DFT results

lithium nickel germanide Li2NiGe (F-43m, No. 216) | DFT-PBEsol | ρ 5.08 g/cc | D(EF) 0.42 per eV per atom